First-principles data

* ordered Mg0.5Zn0.5GeO3 (space group C2/c): HSE06 calculated smallest direct gap 4.56 eV, calculated fundamental gap including spin–orbit effects 4.39 eV
* CaSnTeO6 (space group P312): r²SCAN refractive index n⊥ for polarisation normal to c 1.887, index of refraction for c-polarized light 1.712